First-principles data

Calculations on Zr3Ni2AuZn3 [P-62m] with r2SCAN yield a Ni–Zn nearest-neighbor distance of 2.56 Å, an Au–Zn nearest-neighbor distance of 2.60 Å and a Zr–Ni nearest-neighbor distance of 2.73 Å.
Calculations on Rb3CmAt6 [C2, #5] with r²SCAN+rVV10 yield a shortest Cm–At bond length of 3.19 Å and a Rb–At nearest-neighbor distance of 3.65 Å.
With r²SCAN+rVV10, we obtain for C5H11NO2 [Pnma, #62] a C–H nearest-neighbor distance of 1.09 Å, a C–O nearest-neighbor distance of 1.25 Å and a C–N nearest-neighbor distance of 1.50 Å.
With r²SCAN+U, we obtain for Ba3NpF10 [Cmcm, #63] a Np–F nearest-neighbor distance of 2.19 Å and a Ba–F nearest-neighbor distance of 2.63 Å.
With r2SCAN, we obtain for ordered MgIn0.8Ga0.2 [P4/mmm, #123] a Mg–Ga nearest-neighbor distance of 2.92 Å and a Mg–In nearest-neighbor distance of 3.15 Å.
With r²SCAN+rVV10, we obtain for Tl4O3 [P21/m] a Tl–O nearest-neighbor distance of 2.23 Å.
Calculations on Ra3Cm2MoO9 [P-3m1, #164] with r2SCAN yield a Mo–O nearest-neighbor distance of 1.93 Å, a shortest Cm–O bond length of 2.22 Å and a Ra–O nearest-neighbor distance of 3.04 Å.
With r²SCAN+rVV10, we obtain for Al(OH)2At·2H2O [C2/c, #15] an O–H nearest-neighbor distance of 0.96 Å, an Al–O nearest-neighbor distance of 1.85 Å and a H–At nearest-neighbor distance of 2.57 Å.